CaPt₅Si₂ in Immm; r2SCAN; reflectance (450 nm) 53 %; reflectance (550 nm) 52 %; reflectance (633 nm) 55 %; reflectance (650 nm) 55 %
Ag₅As in Cm; r2SCAN; reflectance (450 nm) 64 %; reflectance (550 nm) 70 %; reflectance (633 nm) 70 %; reflectance (650 nm) 69 %
Ta₆MoMn₅ in Cmmm; r2SCAN; reflectance (450 nm) 61 %; reflectance (550 nm) 60 %; reflectance (633 nm) 58 %; reflectance (650 nm) 58 %
Ta₂VMn₃ in P4/mmm; r2SCAN; reflectance (450 nm) 61 %; reflectance (550 nm) 61 %; reflectance (633 nm) 63 %; reflectance (650 nm) 63 %
ZrRuIrSn in I-4m2; r2SCAN; reflectance (450 nm) 52 %; reflectance (550 nm) 49 %; reflectance (633 nm) 47 %; reflectance (650 nm) 47 %
Ag₆AuSn in Pmm2; r2SCAN; reflectance (450 nm) 68 %; reflectance (550 nm) 77 %; reflectance (633 nm) 79 %; reflectance (650 nm) 80 %
BaCaGa₂Si₂ in P6₃/mmc; r2SCAN; reflectance (450 nm) 38 %; reflectance (550 nm) 46 %; reflectance (633 nm) 42 %; reflectance (650 nm) 39 %
ThRuIn in C2/m; r2SCAN; reflectance (450 nm) 47 %; reflectance (550 nm) 51 %; reflectance (633 nm) 52 %; reflectance (650 nm) 52 %
ZrNb₂Ru₃ in P4/mmm; r2SCAN; reflectance (450 nm) 60 %; reflectance (550 nm) 53 %; reflectance (633 nm) 52 %; reflectance (650 nm) 52 %
MgRh₃Al₂ in P4/mmm; r2SCAN; reflectance (450 nm) 50 %; reflectance (550 nm) 52 %; reflectance (633 nm) 53 %; reflectance (650 nm) 54 %
Ba₂CuO₄ in I4/mmm; r2SCAN; reflectance (450 nm) 41 %; reflectance (550 nm) 38 %; reflectance (633 nm) 42 %; reflectance (650 nm) 43 %
TiVGaC in P-6m2; r2SCAN; reflectance (450 nm) 48 %; reflectance (550 nm) 50 %; reflectance (633 nm) 50 %; reflectance (650 nm) 50 %
ZrNbRu₂ in P4/mmm; r2SCAN; reflectance (450 nm) 56 %; reflectance (550 nm) 54 %; reflectance (633 nm) 52 %; reflectance (650 nm) 51 %
LaNi₂GeP in P4/nmm; r2SCAN; reflectance (450 nm) 39 %; reflectance (550 nm) 45 %; reflectance (633 nm) 42 %; reflectance (650 nm) 42 %
TaRe3Be8 in P3m1; r2SCAN; reflectance (450 nm) 52 %; reflectance (550 nm) 52 %; reflectance (633 nm) 53 %; reflectance (650 nm) 53 %
MgRhBi₂ in P-3m1; r2SCAN; reflectance (450 nm) 54 %; reflectance (550 nm) 62 %; reflectance (633 nm) 65 %; reflectance (650 nm) 65 %
CaLa₂Pt₂ in P4/mbm; r2SCAN; reflectance (450 nm) 38 %; reflectance (550 nm) 41 %; reflectance (633 nm) 55 %; reflectance (650 nm) 58 %
Mg8Pd in I4/mmm; r2SCAN; reflectance (450 nm) 85 %; reflectance (550 nm) 85 %; reflectance (633 nm) 84 %; reflectance (650 nm) 84 %
W₂Cr₃Fe in R-3m; r2SCAN; reflectance (450 nm) 59 %; reflectance (550 nm) 61 %; reflectance (633 nm) 62 %; reflectance (650 nm) 62 %
ZnTe in Cmcm; r²SCAN+rVV10; reflectance (450 nm) 41 %; reflectance (550 nm) 37 %; reflectance (633 nm) 34 %; reflectance (650 nm) 33 %
ZrHg2In in P4/mmm; r2SCAN; reflectance (450 nm) 57 %; reflectance (550 nm) 64 %; reflectance (633 nm) 63 %; reflectance (650 nm) 62 %
Sr₃Au₄Bi₂ in C2/m; r²SCAN+rVV10; reflectance (450 nm) 52 %; reflectance (550 nm) 54 %; reflectance (633 nm) 48 %; reflectance (650 nm) 47 %
AgAl₃ in P-1; r2SCAN; reflectance (450 nm) 78 %; reflectance (550 nm) 76 %; reflectance (633 nm) 78 %; reflectance (650 nm) 78 %
CsCl-type PrHg; r2SCAN; reflectance (450 nm) 54 %; reflectance (550 nm) 54 %; reflectance (633 nm) 56 %; reflectance (650 nm) 56 %
La2AgAl7 in P-4m2; r2SCAN; reflectance (450 nm) 59 %; reflectance (550 nm) 62 %; reflectance (633 nm) 63 %; reflectance (650 nm) 63 %
SrLa₂Sn₂ in P4/mbm; r2SCAN; reflectance (450 nm) 44 %; reflectance (550 nm) 47 %; reflectance (633 nm) 49 %; reflectance (650 nm) 51 %
Sc₈Ag in I4/mmm; r2SCAN; reflectance (450 nm) 43 %; reflectance (550 nm) 47 %; reflectance (633 nm) 50 %; reflectance (650 nm) 51 %
BaCaPt2 in P-6m2; r2SCAN; reflectance (450 nm) 36 %; reflectance (550 nm) 28 %; reflectance (633 nm) 34 %; reflectance (650 nm) 36 %
Sc3AlC3 in Pmma; r2SCAN; reflectance (450 nm) 37 %; reflectance (550 nm) 39 %; reflectance (633 nm) 46 %; reflectance (650 nm) 46 %
Zr₅PtZn₄ in P4/mmm; r2SCAN; reflectance (450 nm) 52 %; reflectance (550 nm) 58 %; reflectance (633 nm) 56 %; reflectance (650 nm) 56 %
YAlSn₂ in P4/mmm; r2SCAN; reflectance (450 nm) 68 %; reflectance (550 nm) 70 %; reflectance (633 nm) 72 %; reflectance (650 nm) 72 %
Ca2NiIr3Sb4 in P-4m2; r2SCAN; reflectance (450 nm) 38 %; reflectance (550 nm) 46 %; reflectance (633 nm) 51 %; reflectance (650 nm) 52 %